CrReO6 in P4/mmm, tetragonal / r2SCAN (remark: doubtful) / energy of formation: -1.45 eV/atom
LiNbO3-type ZnTiO3 in R3c / r²SCAN+U / energy of formation: -2.64 eV/atom; vs experiment: ZnTiO3 (R-3): formation enthalpy = -309.1 kcal/mol (298 K)
CaHoCuSe3 in Cmcm, orthorhombic / r2SCAN / energy of formation: -1.74 eV/atom
K3Ag2NiCl9 in P-3m1, trigonal / r²SCAN+U+rVV10 / energy of formation: -1.31 eV/atom
NiRhGe in Pnma, random alloy / r2SCAN / energy of formation: -0.36 eV/atom
Ag2MnF6 in C2/m, monoclinic / r2SCAN (remark: doubtful: it includes the strain energy of another functional's geometry) / energy of formation: -2.07 eV/atom
In2Ag4BiSb in Amm2, orthorhombic / HSE06 (remark: doubtful: it includes the strain energy of another functional's geometry) / energy of formation: 0.04 eV/atom
HfZr3Ga2 in Fmm2, orthorhombic / HSE06 (remark: doubtful: it includes the strain energy of another functional's geometry) / energy of formation: -0.50 eV/atom
Ba4SnO6 in R-3c, rhombohedral / r2SCAN / energy of formation: -2.63 eV/atom
BaCa3Pd in I4mm, tetragonal / PET-OMat-S (machine-learned potential) / energy of formation: -0.30 eV/atom
Ga3SiCN3 in P3m1 / HSE06+D3 / energy of formation: -0.59 eV/atom
Mn4Hg2S5Se in P3m1 / r2SCAN / energy of formation: -0.76 eV/atom
Pa2NHSe2 in Ibam / r2SCAN / energy of formation: -1.58 eV/atom
Ag7In2 in P-3m1, trigonal / r2SCAN / energy of formation: -0.03 eV/atom
InB4P4Sb in R3m, rhombohedral / PET-OMAD-S (machine-learned potential) / energy of formation: -0.03 eV/atom
MgCdTe2 in R3m, rhombohedral / PBEsol / energy of formation: -0.60 eV/atom
ZnNpF6 in Fm-3m, cubic / r²SCAN+U / energy of formation: -3.40 eV/atom
K4Ni3F10 in I4/mmm, tetragonal / r²SCAN+U / energy of formation: -2.71 eV/atom
ZrTaONS2 in P21, monoclinic / r2SCAN / energy of formation: -1.94 eV/atom
PdSnSeS2 in C2/m, monoclinic / SCAN+rVV10 / energy of formation: -0.41 eV/atom
Fe7Sn in I4/mmm / r2SCAN / energy of formation: 0.04 eV/atom
ScPdSn2 in P4/mmm / r2SCAN / energy of formation: -0.54 eV/atom
Ge3AsTe6 in P21/m, monoclinic / r²SCAN+D4 / energy of formation: 0.04 eV/atom
VWTiRu in F-43m / LDA / energy of formation: -0.16 eV/atom
Nb3S2 in I4/mmm, tetragonal / r²SCAN+rVV10 / energy of formation: -0.89 eV/atom
CoRuSe4 in P21/c / r2SCAN / energy of formation: -0.41 eV/atom
RbSrYCl6 in P-31c, trigonal / r²SCAN+rVV10 / energy of formation: -2.68 eV/atom
Ag2ZnPbTe4 in I-4 / SevenNet-l3i5 (machine-learned potential) / energy of formation: -0.19 eV/atom
LaAu2AgGa2 in P-3m1, trigonal / PET-OMat-S (machine-learned potential) / energy of formation: -0.54 eV/atom
PdCu4Zn5 in P4/mmm / MACE-MPA-0 (machine-learned potential) / energy of formation: -0.18 eV/atom
D1a Ni4W / GAM / energy of formation: -0.01 eV/atom
Cs4HTeCl in I4mm, tetragonal / r²SCAN+rVV10 / energy of formation: -1.24 eV/atom